Calculated properties

GGA-PBEsol run on cubic CsPbCl3 in No. 221, in the CsYbCl3 lattice (remark: doubtful; without LO-TO splitting) finished: highest Γ-point phonon frequency = 252 cm^-1
r²SCAN run on trigonal CsK2Sc(PO4)2 in No. 164 finished: Eg (r2SCAN, no SOC) = 4.76 eV
r²SCAN run on cubic Mg4Pd7Si6 in No. 229 finished: Re(ε) at 633 nm = -11, imaginary part of the relative permittivity at 633 nm = 32
HSE run on RbYO2 in P63/mmc finished: calculated band gap = 5.4 eV